DFT results

Compound & Space group & Method & Remark & Result \\
\hline
NbAu$_6$Ni & P4/mmm & r2SCAN & doubtful: two programs disagree under PBEsol & magnetic moment per formula unit 0.00 μB \\
LaPd$_3$Pt$_2$ & Cmmm & r2SCAN & - & magnetic moment 0.00 μB/formula unit \\
niobium oxyphosphate & P4/nmm & r2SCAN & - & net moment 0.00 μB/formula unit \\
vanadium dioxide & Fmm2 & rVV10 & another spin order may be lower & total spin moment per formula unit 0.65 μB \\
BaLaFe2O6 & Fm-3m & PBEsol & other calculations of this phase find no net moment & net magnetic moment 6.4 μB/formula unit \\
Ag$_2$CdSnTe$_3$S & Cm & r2SCAN+rVV10 & - & total spin moment 0.00 μB/formula unit \\
ferric arsenate & Cmcm & PBEsol & other calculations of this phase find no net moment & magnetic moment 4.65 μB/formula unit \\
CoCu$_3$Al$_4$ & P3m1 & PW91 & another spin order may be lower & net magnetic moment 1.0 μB per formula unit \\
tin monosulfide & Cmc2$_1$ & r2SCAN+rVV10 & - & magnetic moment 0.00 μB/formula unit \\
Fe$_3$Pd & P2/m & PBEsol & another spin order may be lower & total magnetization 8.4 μB per formula unit \\
Li$_2$PuSe$_3$ & C2/m & r2SCAN & - & total spin moment per formula unit 0.00 μB \\
CrMn$_2$Rh & P4/mmm & r2SCAN & - & magnetic moment per formula unit 4.7 μB \\
B2 FeCo & Pm-3m & WC & - & net moment 4.50 μB/formula unit \\
ThNiAuGaAl & P4/nmm & r2SCAN & - & magnetic moment per formula unit 0.00 μB \\
Ba$_2$LaBiO$_6$ & Fm-3m & HSE06 & - & net magnetic moment 0.00 μB/formula unit \\
Ca$_2$LaN & P4/nmm & r2SCAN & - & total spin moment per formula unit 0.51 μB \\